Calculated properties

1. barium cuprate (BaCuO₂) (space group Cmcm): DFT-PBEsol unit cell volume 257.4 Å³, number of formula units Z 4